La2MgIrO6 (P21/c)
functional: PBEsol
ρ: 8.02 g/cm^3
energy relative to competing phases: -6 meV atom⁻¹
N(E_F): 0.62 per eV per atom